Computed values

MgCdTe2 [Cm]
functional: r2SCAN+rVV10
⟨V_Bader⟩(Mg): 7.6 Å3
⟨V_Bader⟩(Cd): 24.5 Å3
⟨V_Bader⟩(Te): 51.9 Å3

YScRu4 [F-43m]
functional: DFT (r2SCAN)
⟨V_Bader⟩(Y): 14.0 Å3
⟨V_Bader⟩(Sc): 11.1 Å3
⟨V_Bader⟩(Ru): 19.1 Å3

Sb2XeF14 [P-1]
functional: r2SCAN+rVV10
⟨V_Bader⟩(Sb): 8.3 Å3
⟨V_Bader⟩(Xe): 19.2 Å3
⟨V_Bader⟩(F): 14.8 Å3

Hf2TiC3 [P-3m1]
functional: DFT (r2SCAN)
⟨V_Bader⟩(Hf): 10.9 Å3
⟨V_Bader⟩(Ti): 8.2 Å3
⟨V_Bader⟩(C): 13.5 Å3

sodium monouranate [Cmmm]
functional: DFT (r2SCAN)
⟨V_Bader⟩(Na): 8.9 Å3
⟨V_Bader⟩(U): 15.2 Å3
⟨V_Bader⟩(O): 18.4 Å3

Zr6Zn23As [Fm-3m]
functional: DFT (r2SCAN)
⟨V_Bader⟩(Zr): 15.3 Å3
⟨V_Bader⟩(Zn): 15.2 Å3
⟨V_Bader⟩(As): 23.1 Å3

Ca2CoRh2Ir2B4 [Fmmm]
functional: DFT (r2SCAN)
⟨V_Bader⟩(Ca): 12.2 Å3
⟨V_Bader⟩(Co): 12.5 Å3
⟨V_Bader⟩(Rh): 17.0 Å3
⟨V_Bader⟩(Ir): 18.4 Å3
⟨V_Bader⟩(B): 9.0 Å3

BiTeO4 [C2/c]
functional: DFT (r2SCAN)
⟨V_Bader⟩(Bi): 20.2 Å3
⟨V_Bader⟩(Te): 11.1 Å3
⟨V_Bader⟩(O): 13.9 Å3